Computed values

formula & space group & functional & remark & result \\
\hline
CaGe2O5 & P-1 & r2SCAN+rVV10 & - & volume of the conventional unit cell 179.7 Å³; number of atoms in the cell 16 \\
Al$_{2}$As$_{3}$Ga$_{2}$Sb & P3m1 & HISS & - & volume of the conventional unit cell 191.8 Å³; number of formula units Z 1 \\
Al5As4Sb & Imm2 & DFT-PBEsol & doubtful: two programs disagree under PBEsol & volume of the conventional unit cell 480.0 Å³; number of atoms in the cell 20; volume per atom 24.00 Å³ \\
GeOSb$_{2}$Si & Cc & DFT-PBEsol & - & volume of the conventional unit cell 474.6 Å³; number of atoms in the cell 20 \\
CsIrS₂ & R3m, no. 160 & rVV10 & - & volume of the conventional unit cell (hexagonal axes) 279.0 Å³; number of formula units Z 3; volume per atom 23.25 Å³ \\
Pr4Mg3Rh2 & P2/m & DFT-r2SCAN & - & volume of the conventional unit cell (Z = 1) 243.0 Å³ \\
Co$_{3}$Si & Cmcm & PET-OMat-S (machine-learned potential) & - & volume of the conventional unit cell (16 atoms) 171.4 Å³; volume per atom 10.71 Å³ \\
Si$_{4}$Ta$_{3}$Ti$_{3}$ & Amm2 & DFT-PBEsol & - & volume of the conventional unit cell (20 atoms) 301.4 Å³ \\
Br$_{6}$Nb$_{2}$Ti & P1 & r2SCAN+D4 & - & volume of the conventional unit cell (18 atoms) 469.1 Å³; volume per atom 26.06 Å³ \\
Ir$_{2}$MoSi$_{2}$Ta & Pmc2$_{1}$ & DFT-PBEsol & - & volume of the conventional unit cell 171.7 Å³; number of atoms in the cell 12 \\
CSiZr$_{2}$ & R-3m & DFT-PBE & - & volume of the conventional unit cell (hexagonal axes) 195.6 Å³; number of atoms in the cell 12 \\
CMoNTa & Pmm2 & DFT-PBEsol & - & volume of the conventional unit cell (Z = 1) 41.68 Å³ \\